formula & symmetry & method & colour CIELAB (L*) & colour CIELAB (a*) & colour CIELAB (b*) & colour CIELAB (C*) \\
\hline
Ru5AuAl6 & Immm & r2SCAN & 68 & -1 & -4 & 5 \\